First-principles data

| Compound | Space group | Theory | Result | measured |
|---|---|---|---|---|
| AcO | No. 164 | r2SCAN+rVV10, harmonic | band-edge frequency ratio f_upper/f_lower of the first phononic bandgap calculated with r2SCAN (1 if no gap exists) 1.06; ZPVE (r²SCAN) 38.0 meV atom⁻¹; vibrational entropy S_vib at 298 K (r2SCAN) 67.8 J/(mol K) | - |
| B2 ScCu | - | PBEsol | average linear thermal expansion coefficient at 300 K 13.13 10⁻⁶/K; average Grüneisen parameter at 300 K 1.580; C_p at 300 K 49.54 J/(mol K); entropy at 298.15 K 74.70 J/(mol K) | - |
| Ru₂ZnAl₃ | No. 123 | r²SCAN | energy above hull (E_hull) 64 meV atom⁻¹; cohesive energy of the solid 4.73 eV/atom; N(E_F) 0.24 per eV per atom; bare linear specific-heat coefficient γ_b 3.36 mJ/(mol K²); crystallographic density D_x 7.06 g/cm3 | - |
| ordered Cd₀.₅Zn₀.₅O | No. 156 | r²SCAN | molar heat capacity at constant volume at 50 K 11.4 J/(mol K); molar heat capacity at constant volume at 100 K 21.0 J/(mol K); molar heat capacity at constant volume at 200 K 34.6 J/(mol K); molar heat capacity at constant volume at 298 K 41.4 J/(mol K); molar heat capacity at constant volume at 600 K 47.4 J/(mol K); molar heat capacity at constant volume at 1000 K 49.0 J/(mol K) | - |
| HgSO₄ | No. 31 | PBEsol | lowest zone-centre optic mode frequency (negative when imaginary) 39.65 cm^-1; average linear thermal expansion coefficient at 300 K 16.06 10⁻⁶/K; average Grüneisen parameter at 300 K 1.308; C_p at 300 K 106.02 J/(mol K); entropy at 298.15 K 142.62 J/(mol K) | heat capacity 102.2 J/(mol K) (298.15 K), standard entropy 136.4 J/(mol K) (298 K) |
| CuInAl₄Se₈ | No. 5 | r²SCAN | molar heat capacity at constant volume at 50 K 111 J/(mol K); molar heat capacity at constant volume at 100 K 206 J/(mol K); molar heat capacity at constant volume at 200 K 291 J/(mol K); molar heat capacity at constant volume at 298 K 319 J/(mol K); molar heat capacity at constant volume at 600 K 342 J/(mol K); molar heat capacity at constant volume at 1000 K 346 J/(mol K) | - |
| ScMgGe | P-62m | r²SCAN | energy above hull (E_hull) 62 meV atom⁻¹; cohesive energy of the solid 3.79 eV/atom; N(E_F) 0.34 per eV per atom; bare linear specific-heat coefficient γ_b 2.40 mJ/(mol K²); crystallographic density D_x 4.00 g/cm3 | - |
| Ti₄Ni₅Cu | No. 123 | r²SCAN | energy above hull (E_hull) 79 meV atom⁻¹; cohesive energy of the solid 4.90 eV/atom; N(E_F) 0.78 per eV per atom; bare linear specific-heat coefficient γ_b 18.4 mJ/(mol K²); crystallographic density D_x 7.11 g/cm3 | - |
| PbRh₃O₆ | No. 65 | r²SCAN | energy above hull (E_hull) 11 meV atom⁻¹; cohesive energy of the solid 4.63 eV/atom; N(E_F) 0.28 per eV per atom; bare linear specific-heat coefficient γ_b 6.6 mJ/(mol K²); crystallographic density D_x 8.71 g/cm3; formation energy with SOC -0.986 eV/atom | - |
| Zn₂MoO₄(TeO₃) | No. 4 | r²SCAN | molar heat capacity at constant volume at 50 K 51 J/(mol K); molar heat capacity at constant volume at 100 K 109 J/(mol K); molar heat capacity at constant volume at 200 K 176 J/(mol K); molar heat capacity at constant volume at 298 K 211 J/(mol K); molar heat capacity at constant volume at 600 K 253 J/(mol K); molar heat capacity at constant volume at 1000 K 266 J/(mol K) | - |
| U₂FeAl₂₀ | No. 121 | r²SCAN | energy above hull (E_hull) 51 meV atom⁻¹; cohesive energy of the solid 3.89 eV/atom; N(E_F) 0.45 per eV per atom; bare linear specific-heat coefficient γ_b 24.6 mJ/(mol K²); crystallographic density D_x 4.44 g/cm3; formation energy with SOC -0.096 eV/atom | - |
| Ag₃Au₂Zn₈ | No. 166 | r²SCAN | energy above hull (E_hull) 89 meV atom⁻¹; cohesive energy of the solid 2.13 eV/atom; N(E_F) 0.25 per eV per atom; bare linear specific-heat coefficient γ_b 7.5 mJ/(mol K²); crystallographic density D_x 9.90 g/cm3; formation energy with SOC -0.040 eV/atom | - |
| Mg4In5Sn2 | P2/m | r²SCAN | cohesive energy of the solid 2.39 eV/atom; N(E_F) 0.37 per eV per atom; bare linear specific-heat coefficient γ_b 9.6 mJ/(mol K²); crystallographic density D_x 5.69 g/cm3; formation energy with SOC -0.088 eV/atom | - |
| ordered Mg₀.₅Zn₀.₅S | No. 26 | r²SCAN | molar heat capacity at constant volume at 50 K 10.0 J/(mol K); molar heat capacity at constant volume at 100 K 23.6 J/(mol K); molar heat capacity at constant volume at 200 K 39.0 J/(mol K); molar heat capacity at constant volume at 298 K 44.4 J/(mol K); molar heat capacity at constant volume at 600 K 48.4 J/(mol K); molar heat capacity at constant volume at 1000 K 49.4 J/(mol K) | - |
| Sc₄AsS₄ | No. 87 | r²SCAN | energy above hull (E_hull) 73 meV atom⁻¹; cohesive energy of the solid 5.43 eV/atom; N(E_F) 0.28 per eV per atom; bare linear specific-heat coefficient γ_b 5.94 mJ/(mol K²); crystallographic density D_x 3.49 g/cm3 | - |
| BaTa₂O₆ | No. 123 | PBEsol | C_p at 300 K 181.26 J/(mol K); entropy at 298.15 K 201.06 J/(mol K); directionally averaged long-wavelength refractive index 2.342; birefringence Δn (n_e − n_o) -0.035 | - |